First-principles data

r2SCAN gives Ca₂Ga₇Ge (101) (P-4m2, #115) a surface energy of 0.7 J/m2.

PBEsol gives MgBePH (P3m1, #156) (remark: without LO-TO splitting) a highest zone-center phonon frequency of 1500 cm-1.

r2SCAN gives ordered Ge₀.₄₃₇₅Si₀.₅₆₂₅ (Pm, #6) a rms displacement at 298 K (Ge, a) of 0.082 Å, a rms displacement at 298 K (Ge, b) of 0.082 Å, a rms displacement at 298 K (Ge, c) of 0.079 Å, a rms displacement at 298 K (Si, a) of 0.082 Å, a rms displacement at 298 K (Si, b) of 0.081 Å and a rms displacement at 298 K (Si, c) of 0.078 Å.

r2SCAN+U shifted to the HSE06 gap gives Fr₂MoOF₅ (I4mm, #107) an onset of direct absorption at 1 per μm of 5.77 eV, a calculated onset above band gap of 2.46 eV, an onset of direct absorption at 10 per μm of 5.85 eV, a direct absorption at 589 nm of 0.00 per μm and an efficiency of an ideal solar cell 0.5 μm thick by direct absorption of 0.1 %.